With r²SCAN, we obtain for Al4PAsSb2 (space group Amm2) a ρ_calc of 3.744 g/cc, a mean nearest-neighbour distance of 2.493 angstrom, an a-axis length of 4.153 angstrom, a b-axis length of 8.302 angstrom, a lattice constant c of 11.77 angstrom and an average distance between Al and its 4 nearest neighbours of 2.547 angstrom.
Calculations on W3Ta2OsAl2Mg2Ba10O30 (space group Immm) with r2SCAN+U yield a ρ_calc of 7.78 g/cc and an E_compound − E_competing phases of 60 meV/atom.
With r²SCAN, we obtain for Zn56Mo8N (space group F-43m) (treated as non-magnetic) a ρ_calc of 8.00 g/cc, a cohesive energy of 2.01 eV/atom and a N(EF) of 0.229 per eV per atom.
With r²SCAN, we obtain for BiLaO2Br2 (space group P4mm) a ρ_calc of 6.879 g/cc, a mean nearest-neighbour distance of 2.649 angstrom, an a-axis length of 4.035 angstrom, a lattice constant c of 8.002 angstrom and an average distance from the Br site to the atoms in its nearest-neighbour shell of 3.534 angstrom.
With r2SCAN+U, we obtain for AlTi2O5 (space group Cmcm) a ρ_calc of 3.86 g/cc and an E_compound − E_competing phases of 37 meV/atom.
Calculations on (SiO2)0.609(ZrO2)0.241(La2O3)0.08(P2O5)0.069 glass with r2SCAN+rVV10 (remark: a learned potential made the glass) yield a volumetric mass density of 3.507 g/cc, an E of 71.682 GPa, an average cation coordination number of 4.821, an average bond distance of 1.917 angstrom and a formation energy per atom (E_form) of -3.143 eV/atom.
Calculations on Hg2Cd3Se5 (space group Imm2) with r2SCAN+rVV10 yield a ρ_calc of 6.57 g/cc, an E_compound − E_competing phases of 14 meV/atom and a cohesive energy of 2.42 eV/atom.
With r²SCAN, we obtain for CoSr3N3 (space group Cmcm) a ρ_calc of 4.854 g/cc, a mean nearest-neighbour distance of 2.106 angstrom, an a-axis length of 8.871 angstrom, a b-axis length of 10.47 angstrom, a lattice constant c of 5.358 angstrom and a mean bond length between the Co site and its 3 nearest neighbours of 1.814 angstrom.
Calculations on GaRu2P (space group P21) with r²SCAN yield a ρ_calc of 9.18 g/cc, a cohesive energy of 5.16 eV/atom and a N(EF) of 0.083 per eV per atom.
With r2SCAN+rVV10, we obtain for SnInBSe5 (space group P-1) a ρ_calc of 5.30 g/cc, an E_compound − E_competing phases of 37 meV/atom and a cohesive energy of 3.64 eV/atom.
With r²SCAN, we obtain for MnBaO2 (space group Pna21) a ρ_calc of 5.30 g/cc, an E_compound − E_competing phases of 89 meV/atom and a cohesive energy of 5.07 eV/atom.
Calculations on beta-WB (space group Cmcm) with r²SCAN yield a ρ_calc of 15.63 g/cc, an E_compound − E_competing phases of 15 meV/atom, a cohesive energy of 7.44 eV/atom and a N(EF) of 0.38 per eV per atom. When it is measured, the density is 16 g/cm³ (β). When WB (tetragonal, I41/amd) is measured, the cohesive energy is 7.73 eV per atom (atomization energy from thermochemical data at 298 K).
With r2SCAN+rVV10, we obtain for Sc3YO6 (space group Ia-3) a ρ_calc of 4.24 g/cc, an E_compound − E_competing phases of 32 meV/atom and a cohesive energy of 7.29 eV/atom.
Calculations on rhombohedral Cr2Se3 with r²SCAN yield a ρ_calc of 5.53 g/cc, an E_compound − E_competing phases of -26 meV/atom, a cohesive energy of 3.75 eV/atom and a N(EF) of 0.03 per eV per atom. Measurements on Cr2Se3 (M (monoclinic, I2/m), C2/m) find a density of 5.8 g/cm³. Measurements on Cr2Se3 (phase not stated) find a cohesive energy of 3.47 eV per atom (heats of formation).
Calculations on MoO3 (space group Pcca) with r²SCAN yield a ρ_calc of 4.20 g/cc, an E_compound − E_competing phases of 11 meV/atom and a cohesive energy of 5.60 eV/atom. Measurements on MoO3 (Pnma) find a density of 4.7 g/cm³ (298 K). Measurements on MoO3 (orthorhombic, Pnma) find a cohesive energy of 2136 kJ/mol (atomization energy at 0 K).
Calculations on Mn2SbO6P (space group Pnma) with r2SCAN+U yield a ρ_calc of 4.54 g/cc and an E_compound − E_competing phases of 2 meV/atom.
With r2SCAN+rVV10, we obtain for (In2O3)0.267(ZnO)0.533(Ga2O3)0.067(SnO2)0.133 glass (remark: a learned potential made the glass) a density d of 6.31 g/cc.
With LDA, we obtain for Sn2Rh2FeHf2 (space group P-4m2) a ρ_calc of 11.77 g/cc, an E_compound − E_competing phases of 39 meV/atom and a N(EF) of 0.54 per eV per atom.
With r2SCAN+U, we obtain for TiV2O7 (space group Pa-3) a ρ_calc of 2.76 g/cc and an E_compound − E_competing phases of -17 meV/atom.
With BEEF-vdW, we obtain for Ir4BaSi4 (space group I4/m) a ρ_calc of 10.42 g/cc, an E_compound − E_competing phases of 40 meV/atom and a N(EF) of 0.38 per eV per atom.
Calculations on Zn2PtCe (space group Cmcm) with PBEsol yield a ρ_calc of 10.64 g/cc, a mean nearest-neighbour distance of 2.669 angstrom, an a-axis length of 4.381 angstrom, a b-axis length of 9.610 angstrom, a lattice constant c of 6.908 angstrom and a mean bond length between the Zn site and its 12 nearest neighbours of 2.966 angstrom.
Calculations on (HfO2)0.56(TiO2)0.297(Al2O3)0.103(Sc2O3)0.04 glass with r2SCAN+rVV10 (remark: a learned potential made the glass) yield a volumetric mass density of 6.869 g/cc, an E of 151.602 GPa, an average cation coordination number of 5.942, an average bond distance of 2.019 angstrom and a formation energy per atom (E_form) of -3.542 eV/atom.
Calculations on GaCdLi (space group Pnma) with r²SCAN yield a ρ_calc of 5.96 g/cc, a cohesive energy of 2.02 eV/atom and a N(EF) of 0.186 per eV per atom.
With r²SCAN, we obtain for Sn6Si3C (space group I-4m2) a ρ_calc of 5.140 g/cc, a mean nearest-neighbour distance of 2.496 angstrom, an a-axis length of 4.126 angstrom, a lattice constant c of 30.69 angstrom and a mean bond length between the Sn site and its 4 nearest neighbours of 2.676 angstrom.
Calculations on AuY2C2 (space group I4/mmm) with r²SCAN yield a ρ_calc of 7.79 g/cc, an E_compound − E_competing phases of 282 meV/atom, a cohesive energy of 5.73 eV/atom and a N(EF) of 0.40 per eV per atom.
Calculations on (Ga2O3)0.195(SnO2)0.376(In2O3)0.148(ZnO)0.282 glass with r2SCAN+rVV10 (remark: a learned potential made the glass) yield a density d of 6.14 g/cc.
Calculations on PtMgO3 (space group R-3) with r²SCAN yield a ρ_calc of 8.25 g/cc, an E_compound − E_competing phases of 18 meV/atom and a cohesive energy of 4.76 eV/atom.
Calculations on AgCu3Ge2S4Se2 (space group P1) with r²SCAN yield a ρ_calc of 4.981 g/cc, a mean nearest-neighbour distance of 2.291 angstrom, an a-axis length of 6.391 angstrom, a b-axis length of 6.595 angstrom, a lattice constant c of 6.628 angstrom and a mean bond length between the Ge site and its 4 nearest neighbours of 2.334 angstrom.
With r²SCAN, we obtain for VGa3O7 (space group C2) a ρ_calc of 5.27 g/cc, an E_compound − E_competing phases of 56 meV/atom and a cohesive energy of 5.17 eV/atom.
With r²SCAN, we obtain for LaPd3O4 (space group Pm-3n) a ρ_calc of 8.38 g/cc, an E_compound − E_competing phases of 31 meV/atom, a cohesive energy of 4.99 eV/atom and a N(EF) of 0.39 per eV per atom.
With r²SCAN, we obtain for Ta4Hf (space group Fmmm) a ρ_calc of 15.96 g/cc, a mean nearest-neighbour distance of 2.844 angstrom, an a-axis length of 3.352 angstrom, a b-axis length of 4.731 angstrom, a lattice constant c of 23.68 angstrom and a mean bond length between the Hf site and its 8 nearest neighbours of 2.947 angstrom.
Calculations on La2CrPdAs2O2 (space group P-4m2) with r²SCAN yield a ρ_calc of 6.85 g/cc.